- PdCr₃ (space group Pm3̄n): SevenNet-0 (machine-learned potential) volume 12.8 Å³ per atom
- CuRhZr₂ (space group P2₁/m): r2SCAN meta-GGA volume 17.9 Å³ per atom